In$_3$Se$_4$ [R$\bar{3}$m] / PBEsol with the coupling to phonons / Sommerfeld coefficient γ 3.82 mJ/(mol K²)
Cd$_3$Se$_2$S [Cc], vanadium at the Cd position, 4a position with (x, y, z) = (0, 0.08, 0) / r2SCAN+rVV10 with HSE06 band edges / zero phonon line (hole capture at charge 0) 1.49 eV / relaxation energy (hole capture at charge 0) 0.29 eV / mean phonon energy (hole capture at charge 0) 27 meV / lower bound on the Huang Rhys factor (hole capture at charge 0) 10.7 / classical barrier to nonradiative capture (hole capture at charge 0) 1.25 eV / emission peak if radiative (hole capture at charge 0) 1.20 eV
W3Te2Se4 [P3m1] / hybrid DFT (HSE06) / calculated band gap 1.09 eV
Mg$_5$Au$_6$Sn [Cmmm] / DFT (r2SCAN) / permittivity at 633 nm (ε1) -27 / permittivity at 633 nm (ε2) 18
SrSnWO$_6$ [P$\bar{3}$1c] / DFT (r2SCAN) / distance to the next valence band 0.00 eV
SrCeI$_4$ [C2/c] / r2SCAN+U / mean phonon frequency 78 cm-1 / Debye temperature of the mean phonon frequency 149 K / widest phonon gap 0 cm-1 / zero point energy 14.5 meV/atom / isochoric specific heat at 298 K 0.201 J/(g K)
amorphous Co61B31Si8 / DFT (r2SCAN) (remark: a learned potential made the glass) / density 7.583 g/cm³ / mean coordination 11.51 / mean bond length 2.328 Å / formation energy -0.069 eV/atom
AgHg$_2$InS$_4$ [I$\bar{4}$2m], +3% uniaxial strain parallel to [001] / hybrid DFT (HSE06) / volume 25.5 Å³ per atom